Calculated properties

We ran r2SCAN on a-Ti67Nb28N5 (at.%) (remark: a learned potential made the glass) and found that its dens. is 5.741 g/cc, its mean coordination is 12.1, its bond length averaged over all bonds is 2.895 Å and its formation energy per atom (E_form) is -0.0383 eV per atom.
When GeLiPr (P-62m, No. 189) is calculated with r2SCAN, the L* (CIELAB colour) is 78, the a* (CIELAB colour) is -2, the CIELAB yellow-blue coordinate b* is 3 and the chroma C* is 4.
We ran r2SCAN+rVV10 on FrGdSe3Zn (Cmcm, No. 63) and found that its ⟨V_Bader⟩(Fr) is 42.0 Å³, its ⟨V_Bader⟩(Gd) is 17.2 Å³, its ⟨V_Bader⟩(Zn) is 14.4 Å³ and its ⟨V_Bader⟩(Se) is 37.1 Å³.
We ran r2SCAN+rVV10 on Br2CdClTl (P4/mmm, No. 123) and found that its nearest-neighbour Cd–Cl distance is 2.55 Å, its nearest-neighbour Cd–Br distance is 2.72 Å and its nearest-neighbour Tl–Br distance is 3.73 Å.
When Cl6CoKV (C2, No. 5) is calculated with r2SCAN+U+rVV10, the depth of the other spin channel's band edge below the valence band maximum is 0.54 eV and the absolute difference between majority- and minority-spin CBM energies is 1.22 eV.
We ran r2SCAN+U on Cu2IrK2O6 (R-3m, No. 166) and found that its DOS at EF with SOC is 0.49 per eV per atom.
When C18H8BrClF2O3 (P-1) is calculated with r2SCAN+rVV10, the EFG Vzz (Br) is 75.5 ×10²¹ V/m², the asymmetry parameter η of the Br EFG tensor is 0.11, the size of the Br NMR quadrupolar coupling CQ is 564 MHz, the maximum bromine nuclear quadrupole resonance (NQR) frequency is 282 MHz, the EFG Vzz (Cl) is 35.7 ×10²¹ V/m² and the asymmetry parameter η of the Cl EFG tensor is 0.15.
We ran r2SCAN+U on CaFeO2 (P-42_1m, No. 113) and found that its E_hull is 35 meV per atom and its crystallographic density Dx is 4.15 g/cc.